Calculated properties

Ba3 O6 Sc2 (space group No. 139), (103) facet, outermost layer Ba, subsurface 2 O, from the bulk band edges by hybrid DFT (HSE06) → surface ionization potential (IP) 3.9 eV
SrCu2GeS4 (space group P3221), Cr on Cu's site by r2SCAN with HSE06 band edges → charge-state transition level (+1/0) referenced to the VBM 1.03 eV, charge-state transition level (+1/0) under the CBM 1.35 eV
Br3 Cs2 I2 Tl3 (space group No. 12) by DFT (PBEsol) → E<sub>f</sub> -1.2 eV atom⁻¹
Li2 Mg2 Ni1 Pt1 Sn2 (space group No. 115) by DFT (r2SCAN) → volume per atom 16 Å3/atom
Na2ZnPt2O6 (space group C2/m) by r2SCAN + SOC → hole-band spin splitting 0.00 meV, spin-splitting parameter α of the valence band 0.00 eV Å, conduction-electron spin splitting 0.00 meV, SOC-induced spin-splitting parameter α (conduction band) 0.00 eV Å
ordered In<sub>0.5</sub>Sc<sub>0.5</sub>N (space group No. 164) by DFT (LDA) → electron effective mass 0.17 m0
CsNaSnO3 (space group Cmcm), Cs 3d5/2 core level by hybrid DFT (HSE06) → core-level-to-VBM binding energy difference 718.40 eV
Ag2 S3 Si1 (space group No. 14), hole-type charge carriers by HSE06 + SOC → maximum S²σ/τ at 300 K 8.5 ×10¹⁰ W/(m K² s), maximum S²σ/τ at 600 K 14 ×10¹⁰ W/(m K² s)
diindium monoxide (space group No. 186) by hybrid DFT (HSE06) → calculated band gap 0.0 eV
In2 N1 Ti6 (space group No. 139) by DFT (r2SCAN) → N 2p electron count per atom (filled states) 4.2, barycentre of the filled part of the N 2p band referenced to the Fermi energy -5.10 eV
Mn1 O8 Tb2 V1 (space group No. 119), temperature: 300 by Boltzmann equation in r2SCAN+rVV10 (remark: without scattering by spins) → direction-averaged lattice thermal conductivity κ<sub>L</sub> at 300 K from dispersion-corrected r2SCAN 8.6 W/(m·K), lattice thermal conductivity along the least conductive direction at 300 K (BTE, r2SCAN) 8.03 W/(m·K), ratio of maximum to minimum directional lattice thermal conductivity at 300 K from the Boltzmann transport equation with the r2SCAN functional 1.22
La3Pt4 (space group R-3) by DFT (r2SCAN) → bulk modulus B<sub>0</sub> 98 GPa
Nb3 Se2 (space group No. 139), 2D slab, 1L by rVV10 → energy of cleavage 0.5 J/m^2
Te<sub>4</sub>O<sub>9</sub> (0001) covered by Cu (111) by r2SCAN+rVV10 with HSE06 band edges (remark: this method failed a lab check: a barrier's change between two metals on one substrate) → barrier height Φ<sub>Bn</sub> 0.416 eV, barrier height Φ<sub>Bp</sub> 3.20 eV
promethium trichloride (space group No. 194) by r2SCAN+rVV10 → ΔE(VB1–VB2) 0.50 eV
ordered In<sub>0.875</sub>Al<sub>0.125</sub>As (space group No. 38) by hybrid DFT (HSE06) → calculated band gap 0.7 eV
TiNb5 (space group C2/m) by DFT (r2SCAN) → stiffness matrix element C<sub>44</sub> 51.9 GPa, stiffness matrix element C<sub>55</sub> 26.9 GPa, stiffness matrix element C<sub>66</sub> 10.5 GPa, stiffness matrix element C<sub>15</sub> -2.3 GPa, stiffness matrix element C<sub>25</sub> 9.0 GPa, stiffness matrix element C<sub>35</sub> -5.3 GPa
Mg1 Pt1 Sc1 (space group No. 62) by DFT (r2SCAN) → Drude plasma frequency 3.67 eV, v<sub>F</sub>,rms 4.54 ×10⁵ m/s, bulk resistivity × electron mean free path 17.5 ×10⁻¹⁶ Ω m², minimum plasma frequency 2.91 eV, ħω_p (max) 4.45 eV, ρλ product along the best axis 11.0 ×10⁻¹⁶ Ω m²
Fe3 Ni7 (space group No. 12) by DFT (PBEsol) (remark: without LO-TO splitting) → maximum zone-center phonon frequency (no LO-TO splitting) 287 cm^-1
Nb1 Ni2 Rh1 (space group No. 59) by DFT (r2SCAN) → volume-normalized absorption cross section of a small nanosphere in water (400–700 nm) 7.3 μm²/μm³, volume-normalized absorption cross section of a small nanosphere in water (700–1350 nm) 2.7 μm²/μm³
Dy2 In1 Pd2 (space group No. 127) by DFT (r2SCAN) → volume-normalized absorption cross section of a small nanosphere in water (400–700 nm) 19 μm²/μm³, volume-normalized absorption cross section of a small nanosphere in water (700–1350 nm) 6.4 μm²/μm³
Pd2 Sb1 Ti1 (space group No. 123) by hybrid DFT (HSE06) → lowest Γ-point phonon frequency excluding acoustic modes (imaginary reported as negative) 53.93 cm^-1
C<sub>15</sub>H<sub>9</sub>BrN<sub>6</sub>O<sub>8</sub> (space group No. 2) by r2SCAN+rVV10 → C 2p electron count per atom (filled states) 2.6, occupied C 2p band center relative to the valence band maximum -5.75 eV, H 1s electron count per atom (filled states) 0.6, occupied H 1s band center relative to the valence band maximum -6.76 eV, O 2p electron count per atom (filled states) 4.3, occupied O 2p band center relative to the valence band maximum -4.17 eV
I1 Na1 Ni2 O6 (space group No. 146) by r2SCAN+U → convex hull distance ΔE<sub>hull</sub> 0.0 meV/atom, mass density 5.42 g/cm³, E<sub>form</sub> (SOC) -1.041 eV atom⁻¹
hexagonal gallium mononitride, complex formed by F replacing N and Ca replacing Ga by DFT (r2SCAN) → metastable charge-state transition level (0/-1) referenced to the VBM 2.35 eV
Ba6 Pt1 Sb2 (space group No. 189) by r2SCAN+rVV10 → d(log moment)/d(log volume) 7.45, B 26.3 GPa
MgLaPd (space group P-62m), (10-10) surface, 19.8 Å film by PET-MAD-S 1.6 (machine-learned potential) → γ<sub>surf</sub> 1.1 J/m^2
mullite-type YMn2O5 by r2SCAN+U → zz component of the Y electric-field-gradient tensor in its principal axis system 5.42 ×10²¹ V/m², Y quadrupolar asymmetry parameter η<sub>Q</sub> 0.45
a-Si<sub>0.59</sub>Ba<sub>0.18</sub>P<sub>0.16</sub>Ge<sub>0.07</sub>O<sub>1.9</sub> by r2SCAN+rVV10 (remark: a learned potential made the glass) → ρ 3.010 g/cm³, Young's modulus E 44.233 GPa, mean cationic coordination number ⟨CN⟩ 4.638, average distance between bonded atoms 1.964 angstrom, E<sub>form</sub> -2.850 eV atom⁻¹
Ag1 F6 H1 K1 (space group No. 1) by DFT (r2SCAN) → hole effective mass m<sub>h</sub>* at 2° from [001] 22 m0
Ir1 Ni12 Zn3 (space group No. 123) by DFT (r2SCAN) → magnetization 0.44 T, spin polarisation at the Fermi level -61 %
CuNiGe3O8 (space group Cm) by DFT (r2SCAN) → lowest Γ-point phonon frequency excluding acoustic modes (imaginary reported as negative) 158.2 cm^-1